With PET-MAD-S 1.6 (machine-learned potential), we obtain for Ta5Mo2 (R-3m) a unit cell volume (hexagonal axes, Z = 3) of 365.3 Å³. With r2SCAN, we obtain for MnCo2Sn3 (Cmmm) a unit cell volume (12 atoms) of 214.4 Å³. Calculations on tetragonal CsHg2F6 (P4/mmm, #123) with HSE06 yield a unit cell volume (Z = 1) of 176.8 Å³. With r2SCAN, we obtain for orthorhombic Hf8Ga3Ge11BiTe (Amm2, #38) a unit cell volume of 894.2 Å³ and a number of formula units Z of 2. With PET-OMat-S+D3(BJ) (machine-learned potential), we obtain for monoclinic Bi2SSe2 (Cm, #8) a unit cell volume (Z = 2) of 274.2 Å³. Calculations on monoclinic NbSe2Cl2 (C2/m, #12) with rVV10 yield a unit cell volume of 477.1 Å³, a number of formula units Z of 4 and a volume per atom of 23.85 Å³. Calculations on Cd4Zn3S5Te2 (R3m) with Stillinger-Weber (force field) yield a unit cell volume (hexagonal axes, 42 atoms) of 1039 Å³. Calculations on rhombohedral VRu3Te6 (R-3, #148) with PET-OMat-S (machine-learned potential) yield a unit cell volume (hexagonal axes) of 677.2 Å³, a number of atoms in the cell of 30 and a volume per atom of 22.57 Å³. Calculations on C4H6N4O3Se2 (P-1) with rVV10 yield a unit cell volume of 428.0 Å³ and a number of formula units Z of 2. Calculations on triclinic C10H19N2O5P (P-1, #2) with r²SCAN+rVV10 yield a unit cell volume (Z = 2) of 606.1 Å³. With r²SCANh, we obtain for tetragonal Cu16B15PS32 (P-4, #81) a unit cell volume of 921.0 Å³ and a number of formula units Z of 1. With vdW-DF-C09, we obtain for tetragonal MgSc2Sn (P4/mmm, #123) a unit cell volume (Z = 1) of 86.85 Å³. Calculations on monoclinic Ga2AlSb3 (Pm, #6) with r2SCAN yield a unit cell volume (Z = 2) of 349.0 Å³ and a volume per atom of 29.09 Å³. Calculations on pyrite-type MgO2 with SevenNet-0 (machine-learned potential) yield a unit cell volume (12 atoms) of 117.7 Å³. With MS2, we obtain for Al3Co4Si4 (I-43m) a unit cell volume (22 atoms) of 304.7 Å³. Calculations on tetragonal V4Mo3Ru (P4/mmm, #123) with OFR2 yield a unit cell volume of 111.4 Å³ and a number of formula units Z of 1.